## FeC₆N₆H₈O₂ (No. 12), sulfur-for-oxygen substitution, 1 in 4
rVV10 results
calculated widest band gap in the vicinity of the Fermi level: 0.744 eV
calculated energy separation between the highest filled and lowest empty states: 0.119 eV

## Sc2GaAlN4 (C2/m), neutral Ga vacancy, 32-atom cell
r²SCAN results
calculated widest band gap in the vicinity of the Fermi level: 1.826 eV
calculated energy separation between the highest filled and lowest empty states: 0.000 eV